{"formula": "ZnIn2SeS2", "sg": "P3m1", "xc": "r2SCAN+rVV10", "holes' distance to the next band at their edge [eV]": 0.00, "electrons' least distance to the next band, among the states near their edge [eV]": 1.43, "holes' least distance to the next band, among the states near their edge [eV]": 0.00, "mean mass of the heavier carrier [mₑ]": 0.70, "contrast between the electrons' and the holes' directions": 14.7}
{"formula": "CaSnAsBr3", "sg": "P3m1", "xc": "r2SCAN+rVV10", "holes' distance to the next band at their edge [eV]": 0.00, "electrons' least distance to the next band, among the states near their edge [eV]": 2.34, "holes' least distance to the next band, among the states near their edge [eV]": 0.00, "mean electron mass within the layers [mₑ]": 0.12}
{"formula": "BiF8Tl", "sg": "Cmmm", "xc": "r2SCAN", "holes' distance to the next band at their edge [eV]": 0.23, "electrons' least distance to the next band, among the states near their edge [eV]": 2.74, "holes' least distance to the next band, among the states near their edge [eV]": 0.12}
{"formula": "AsClGa", "sg": "P-3m1", "xc": "r2SCAN+rVV10", "holes' distance to the next band at their edge [eV]": 0.00, "electrons' least distance to the next band, among the states near their edge [eV]": 0.67, "holes' least distance to the next band, among the states near their edge [eV]": 0.00, "distance from the electrons' edge to the other spin's [eV]": 0.00, "distance from the holes' edge to the other spin's [eV]": 0.00, "mean electron mass within the layers [mₑ]": 0.11}